r²SCAN predicts that orthorhombic Ca₃LaP₂N (Immm) has a unit cell volume of 335.3 Å³ and a number of atoms in the cell of 14.

r²SCAN predicts that tetragonal Sr₂Fe₂O₅ (P4/mmm) has a cell volume (9 atoms) of 115.8 Å³ and a volume per atom of 12.87 Å³.

rMS-RPBEl gives hexagonal Ta₃WN₄ (P6̄m2) a cell volume of 85.11 Å³, a number of formula units Z of 1 and a volume per atom of 10.64 Å³.

r²SCAN predicts that rhombohedral LaCoO₃ has a cell volume V (hexagonal axes, 30 atoms) of 330.3 Å³ and a volume per atom of 11.01 Å³.

PBEsol predicts that tetragonal NiCu₄ (I4/m) has a unit-cell volume of 110.8 Å³, a number of atoms in the cell of 10 and a volume per atom of 11.08 Å³.

PBEsol predicts that rhombohedral NbPdS₂ (R3̄m) has a unit-cell volume (hexagonal axes) of 205.6 Å³ and a number of formula units Z of 3.

r²SCAN gives tetragonal LaNiSi (I4₁md) a unit cell volume (Z = 4) of 245.2 Å³ and a volume per atom of 20.43 Å³.

r²SCAN predicts that tetragonal Y₂O₂Te (I4/mmm) has a unit-cell volume of 191.9 Å³ and a number of atoms in the cell of 10.

TPSS gives tetragonal TiIr (P4/mmm) a unit cell volume (Z = 1) of 29.70 Å³.

LDA predicts that tetragonal MgAu₂SnTe₄ (I4̄) has a unit-cell volume (16 atoms) of 515.3 Å³.

PBEsol gives FePtF6 (R-3) a cell volume V (hexagonal axes, 24 atoms) of 311.8 Å³.

PBEsol predicts that hexagonal Nb₆ZnBi₂ (P6̄2m) has a cell volume V (Z = 1) of 171.6 Å³ and a volume per atom of 19.07 Å³.